NiSiTe (F-43m, #216) was studied in r2SCAN, where its energy width of the hyperbolic regime equals 0.00 eV, its C*_ab equals 11, its perceptual lightness L* equals 85, its CIELAB red–green component equals -2, its b* color value (+ yellow, − blue) equals 11 and its minimum plasma energy over polarizations equals 1.63 eV.
Within r2SCAN+rVV10, GdIBrCl (P-1, #2) is found to have an exfoliation energy normalised by in-plane area of 9.6 meV/Å².